* CaCuGeO4·H2O (P21/c), at 300 K: r2SCAN lattice thermal conductivity (κ_l) along [100] 5.1 W m-1 K-1, b-direction phonon thermal conductivity k_ph 5.1 W m-1 K-1, c-axis phonon thermal conductivity k_ph 4.9 W m-1 K-1
* Cl6NaPbY (P-31c, No. 163): r2SCAN+rVV10 calculated VBM–CBM gap 4.29 eV
* As2Ba2Sr (P-3m1, No. 164), (0001)-plane biaxial strain: -1.5%: PBEsol mean atomic volume 34.5 Å³ per atom
* Al5SrZn2 (Immm, No. 71): r2SCAN electric field gradient (EFG) V_zz at strontium nuclei 1.48 ×10²¹ V/m², η_Q(Sr) 1, magnitude of the Sr quadrupole coupling constant 10.9 MHz, highest-frequency Sr NQR line 1.66 MHz, electric field gradient (EFG) V_zz at zinc nuclei 1.33 ×10²¹ V/m², η_Q(Zn) 0.63